Crystal & Space group & Theory & Result \\
\hline
Nd₂MgGe₂ & P4/mbm & r²SCAN & interband imaginary permittivity ε″ at 0.5 eV 14; interband imaginary permittivity ε″ at 0.75 eV 18; interband imaginary permittivity ε″ at 1 eV 15; interband imaginary permittivity ε″ at 1.25 eV 14; interband imaginary permittivity ε″ at 1.5 eV 17; interband imaginary permittivity ε″ at 2 eV 18 \\
CaPtP & I4₁md & r²SCAN & interband imaginary permittivity ε″ at 0.5 eV 48; interband imaginary permittivity ε″ at 0.75 eV 12; interband imaginary permittivity ε″ at 1 eV 6.9; interband imaginary permittivity ε″ at 1.25 eV 18; interband imaginary permittivity ε″ at 1.5 eV 12; interband imaginary permittivity ε″ at 2 eV 16 \\
AuSb2 & Pa-3 & r²SCAN & interband imaginary permittivity ε″ at 3 eV 19; interband imaginary permittivity ε″ at 5 eV 5.2 \\
AuSb₂As₂ & C2/m & r2SCAN+rVV10 & interband imaginary permittivity ε″ at 0.5 eV 111; interband imaginary permittivity ε″ at 0.75 eV 77; interband imaginary permittivity ε″ at 1 eV 53; interband imaginary permittivity ε″ at 1.25 eV 40; interband imaginary permittivity ε″ at 1.5 eV 40; interband imaginary permittivity ε″ at 2 eV 31 \\
Hf₅CN₄ & R-3m & r²SCAN & interband imaginary permittivity ε″ at 0.5 eV 56; interband imaginary permittivity ε″ at 0.75 eV 14; interband imaginary permittivity ε″ at 1 eV 5.2; interband imaginary permittivity ε″ at 1.25 eV 2.7; interband imaginary permittivity ε″ at 1.5 eV 1.7; interband imaginary permittivity ε″ at 2 eV 1.0 \\
ScVRu₂ & P4/mmm & r²SCAN & interband imaginary permittivity ε″ at 0.5 eV 27; interband imaginary permittivity ε″ at 0.75 eV 28; interband imaginary permittivity ε″ at 1 eV 24; interband imaginary permittivity ε″ at 1.25 eV 23; interband imaginary permittivity ε″ at 1.5 eV 41; interband imaginary permittivity ε″ at 2 eV 40 \\
La₂MgPt₆B & R-3m & r²SCAN & interband imaginary permittivity ε″ at 3 eV 14; interband imaginary permittivity ε″ at 5 eV 8.9 \\
Ti₆GeSi₂ & P-62m & r²SCAN & interband imaginary permittivity ε″ at 3 eV 17; interband imaginary permittivity ε″ at 5 eV 8.4 \\
Cu₈Ge₃ & C2/m & r²SCAN & interband imaginary permittivity ε″ at 0.5 eV 142; interband imaginary permittivity ε″ at 0.75 eV 79; interband imaginary permittivity ε″ at 1 eV 39; interband imaginary permittivity ε″ at 1.25 eV 25; interband imaginary permittivity ε″ at 1.5 eV 18; interband imaginary permittivity ε″ at 2 eV 12 \\
Hf₄AlSnC₂ & P-6m2 & r²SCAN & interband imaginary permittivity ε″ at 3 eV 13; interband imaginary permittivity ε″ at 5 eV 8.9 \\
ScTaGe & P4/nmm & r²SCAN & interband imaginary permittivity ε″ at 0.5 eV 30; interband imaginary permittivity ε″ at 0.75 eV 23; interband imaginary permittivity ε″ at 1 eV 19; interband imaginary permittivity ε″ at 1.25 eV 19; interband imaginary permittivity ε″ at 1.5 eV 21; interband imaginary permittivity ε″ at 2 eV 21 \\
EuSn₂P₂ & R-3m & r2SCAN+rVV10 & interband imaginary permittivity ε″ at 0.5 eV 11; interband imaginary permittivity ε″ at 0.75 eV 16; interband imaginary permittivity ε″ at 1 eV 13; interband imaginary permittivity ε″ at 1.25 eV 15; interband imaginary permittivity ε″ at 1.5 eV 17; interband imaginary permittivity ε″ at 2 eV 14 \\
La₂Cu₃Zn₅ & P-4m2 & r²SCAN & interband imaginary permittivity ε″ at 3 eV 7.5; interband imaginary permittivity ε″ at 5 eV 6.6 \\
Y8Ge3Se4S & R-3m & r²SCAN & interband imaginary permittivity ε″ at 0.5 eV 6.6; interband imaginary permittivity ε″ at 0.75 eV 1.7; interband imaginary permittivity ε″ at 1 eV 3.2; interband imaginary permittivity ε″ at 1.25 eV 5.5; interband imaginary permittivity ε″ at 1.5 eV 7.2; interband imaginary permittivity ε″ at 2 eV 8.6 \\
Ca₂In₃Bi₃ & Pmmm & r2SCAN+rVV10 & interband imaginary permittivity ε″ at 3 eV 8.2; interband imaginary permittivity ε″ at 5 eV 5.3 \\
MgNi₂Ga & Fm-3m & r²SCAN & interband imaginary permittivity ε″ at 3 eV 8.3; interband imaginary permittivity ε″ at 5 eV 6.8 \\